Simulation summary

When orthorhombic ordered Mg0.75Cd0.25O (Pmmm) (-0.75% uniaxial strain along [100]) is calculated with hybrid DFT (HSE06), the calculated smallest direct gap is 4.413 eV, the energy relative to the unstrained cell is 0.482 meV/atom and the uniaxial stress, positive in tension is -1.997 GPa.